Computed values

We ran r2SCAN on tetragonal CsCuK4O2Se (P4/mmm, tetragonal) (+1.5% [001] uniaxial strain) and found that its lowest optical phonon at the zone centre (negative if imaginary) is 51.25 cm⁻¹, its mean electronic relative permittivity is 3.189 and its long-wavelength refractive index (mean over directions) is 1.786.
We ran r2SCAN on tetragonal AuLa2LiO2Te2 (P-4m2, tetragonal) ((001)-plane biaxial strain: +0.75%) and found that its lowest optical phonon at the zone centre (negative if imaginary) is 30.30 cm⁻¹, its mean electronic relative permittivity is 7.646 and its long-wavelength refractive index (mean over directions) is 2.765.
We ran HSE12s on hexagonal AgCu3Ni2 (P6/mmm, hexagonal) and found that its lowest optical phonon at the zone centre (negative if imaginary) is -78.47 cm⁻¹.
We ran rigid-ion Morse (force field) on orthorhombic BaNiO2 (Cmcm, orthorhombic) (+1.2% [001]/[010] shear strain) (remark: doubtful: it relaxed to a cell whose proportions differ from the given one's by over 8%) and found that its lowest optical phonon at the zone centre (negative if imaginary) is 52.56 cm⁻¹.
We ran SevenNet-l3i5 (machine-learned potential) on tetragonal Ba2CoNZn (P4/mmm, tetragonal) and found that its lowest optical phonon at the zone centre (negative if imaginary) is 44.24 cm⁻¹.
When tetragonal AgCuZn2 (P4/mmm, tetragonal) is calculated with PET-OMAD-S (machine-learned potential), the lowest optical phonon at the zone centre (negative if imaginary) is 105.5 cm⁻¹.
We ran PBEsol on hexagonal AlAu2Zr (P63/mmc, hexagonal) and found that its lowest optical phonon at the zone centre (negative if imaginary) is 63.31 cm⁻¹.
We ran PET-OMAD-S (machine-learned potential) on Ti4GeC2Sb (P-6m2) and found that its lowest optical phonon at the zone centre (negative if imaginary) is 89.47 cm⁻¹.
When tetragonal At3Ga2 (I41/amd, tetragonal) ((110)-plane biaxial strain: -0.75%) is calculated with r2SCAN, the lowest optical phonon at the zone centre (negative if imaginary) is -45.68 cm⁻¹.
We ran HSE06 on rhombohedral Mg4S5Zn (R3m, rhombohedral) and found that its lowest optical phonon at the zone centre (negative if imaginary) is 47.75 cm⁻¹.
When hexagonal GeNi2Sc2Si (P-6m2, hexagonal) is calculated with r2SCAN, the lowest optical phonon at the zone centre (negative if imaginary) is -90.97 cm⁻¹.
We ran r2SCAN on Al2BAs3 (P3m1) (at 4.5 GPa) and found that its lowest optical phonon at the zone centre (negative if imaginary) is 65.47 cm⁻¹, its mean lattice thermal conductivity at 300 K is 43.84 W/(m K), its lattice thermal conductivity across the c axis at 300 K is 46.61 W/(m K) and its mean lattice thermal conductivity at 300 K with a single isotope of each element is 44.12 W/(m K).
We ran SevenNet-0 (machine-learned potential) on monoclinic As3BeCdSbSn2 (Cm, monoclinic) ((001)-plane biaxial strain: -3.6%) and found that its lowest optical phonon at the zone centre (negative if imaginary) is 38.90 cm⁻¹.
We ran PBEsol on Co4Ti3Fe (Im-3m) (on the lattice of Co4Mn3Fe) and found that its lowest optical phonon at the zone centre (negative if imaginary) is -32.21 cm⁻¹.
When orthorhombic GaSiTi (Cmcm, orthorhombic) (at p = 6 GPa) is calculated with HSE06, the lowest optical phonon at the zone centre (negative if imaginary) is 119.1 cm⁻¹.
We ran SevenNet-l3i5 (machine-learned potential) on Mo2Fe (P-3m1) (at 2.5 GPa) and found that its lowest optical phonon at the zone centre (negative if imaginary) is 93.36 cm⁻¹.
When xenotime-type AsGdO4 is calculated with PBE0, the lowest optical phonon at the zone centre (negative if imaginary) is 100.3 cm⁻¹.
When rhombohedral As4Se3 (R-3m, rhombohedral) (at p = 6 GPa) is calculated with vdW-DF3-opt1, the lowest optical phonon at the zone centre (negative if imaginary) is 59.33 cm⁻¹.
We ran SevenNet-0 (machine-learned potential) on tetragonal Bi3IO4 (P4/mmm, tetragonal) and found that its lowest optical phonon at the zone centre (negative if imaginary) is 38.20 cm⁻¹.
We ran HISS on rhombohedral CdMg2S2Se (R3m, rhombohedral) and found that its lowest optical phonon at the zone centre (negative if imaginary) is 49.73 cm⁻¹.
When orthorhombic Ag3Cd2 (Immm, orthorhombic) (-4.5% [001] uniaxial strain) is calculated with optB88-vdW, the lowest optical phonon at the zone centre (negative if imaginary) is 37.28 cm⁻¹.
When rhombohedral F6PbPd (R-3, rhombohedral) ((0001)-plane biaxial strain: -2%) is calculated with HSE12s+SOC (remark: doubtful: it relaxed to a cell whose proportions differ from the given one's by over 8%), the lowest optical phonon at the zone centre (negative if imaginary) is 49.35 cm⁻¹.
We ran PBEsol on rhombohedral GaIn3S3Se3 (R3, rhombohedral) and found that its lowest optical phonon at the zone centre (negative if imaginary) is 49.25 cm⁻¹.
We ran PBEsol on orthorhombic HfO8Si2Ti (C222, orthorhombic) (-2.25% [010] uniaxial strain) and found that its lowest optical phonon at the zone centre (negative if imaginary) is 120.4 cm⁻¹.